Simulation summary

When cubic Ca6HNPb2 (Fm-3m) is calculated with r²SCAN, the calculated band gap is 0.79 eV.
We ran r²SCAN on AgZnAsS3 (Cc) and found that its elastic constant (C11) is 95.3 GPa, its elastic constant (C12) is 36.5 GPa, its elastic constant (C13) is 26.7 GPa, its elastic constant (C22) is 92.7 GPa, its elastic constant (C23) is 28.8 GPa and its elastic constant (C33) is 67.4 GPa.
We ran r²SCAN on tetragonal Pt12SbY3 (P4/mmm) and found that its interband ε2 (3 eV) is 20 and its interband ε2 (5 eV) is 10.
When BaFe2GeSe6 (P4/ncc) is calculated with r²SCAN, the density is 4.44 g/cm³, the energy above competing phases is 36 meV/atom and the cohesive energy is 3.82 eV/atom.
We ran RPBE on an orthorhombic Bi2ScZr(011) slab (Pmma) and found that its adsorption energy of N by RPBE is -1.43 eV.
We ran r²SCAN on tetragonal Au2NiPd (P4/mmm) and found that its mean Bader basin volume (Ni) is 10.5 Å³, its mean Bader basin volume (Pd) is 15.2 Å³ and its mean Bader basin volume (Au) is 17.4 Å³.
We ran r²SCAN on tetragonal ordered Cs0.75Rb0.25RaBiTeO6 (P-42m) and found that its density is 8.08 g/cm³, its energy above competing phases is 14 meV/atom and its cohesive energy is 4.12 eV/atom.
When Hf2Mn3Co (P4332) is calculated with r²SCAN, the bulk modulus is 121 GPa.
When triclinic LaN5Sr3W (P-1) is calculated with r²SCAN, the density is 6.01 g/cm³, the energy above competing phases is 72 meV/atom and the cohesive energy is 5.30 eV/atom.
We ran r²SCAN on tetragonal Ag2CaIn2 (P4/nmm) and found that its energy of formation is -0.28 eV per atom.
We ran r2SCAN+rVV10 on Mg5SnBr12 (C2/m) and found that its volume is 27.8 Å³ per atom.
When a trigonal CHf6(0001) slab (P-31m) is calculated with r²SCAN, the surface energy is 2.06 J/m².